Calculations on monoclinic Sc3BiAsO (P21/m, no. 11) with DFT-r2SCAN yield an intraband plasma frequency of 2.06 eV, a root-mean-square Fermi velocity of 2.94 ×10⁵ m/s, a ρλ of 36.5 ×10⁻¹⁶ Ω m², a plasma frequency along the direction where it is lowest of 1.42 eV, a largest principal value of ωp of 2.46 eV and a resistivity scaling figure of merit ρλ for the best axis of 27.0 ×10⁻¹⁶ Ω m².
Calculations on tetragonal Pd2HfSb (P4/mmm, no. 123) with DFT-r2SCAN yield an intraband plasma frequency of 5.04 eV, a root-mean-square Fermi velocity of 7.81 ×10⁵ m/s, a ρλ of 16.1 ×10⁻¹⁶ Ω m², a plasma frequency along the direction where it is lowest of 2.80 eV, a largest principal value of ωp of 5.84 eV and a resistivity scaling figure of merit ρλ for the best axis of 12.3 ×10⁻¹⁶ Ω m².